Simulation summary

hexagonal Cu1 S6 Sn2 Tl3 (space group P63, No. 173) | DFT-r2SCAN | density ρ: 6.39 g/cc | energy above the convex hull of competing phases: 37 meV per atom | atomization energy per atom: 3.32 eV/atom